[r²SCAN on a learned potential's paths] rhombohedral Li4NbO12Ta3 (space group #146), vacancy-mediated Li self-diffusion, ion charge: 1, path: the easiest that leads in all three directions: migration barrier Em for 3D percolation = 1.38 eV
[r²SCAN on a learned potential's paths] tetragonal Cu2CoSnS4 (copper cobalt tin sulfide) (space group #121), vacancy-mediated Cu self-diffusion, ion charge: 1, path: the easiest that leads in all three directions: migration barrier Em for 3D percolation = 1.36 eV